DFT results

| crystal | space group | system | functional | remark | resistivity from phonons at 300 K (in the basal plane) [μΩ cm] | resistivity from phonons at 300 K (along c) [μΩ cm] | electron-phonon coupling constant λ | electrons' mean free path at 300 K [nm] |
|---|---|---|---|---|---|---|---|---|
| trigonal TiMoN | P3m1, trigonal | lattice fixed to that of TiMoC | DFT (PBEsol) | doubtful | 18.64 | 15.97 | 0.398 | 6.429 |
| L12 Ni₃Ge | - | +2.4% uniaxial deformation along [111] | r2SCAN meta-GGA | doubtful | 39.76 | 42.00 | 0.124 | 9.875 |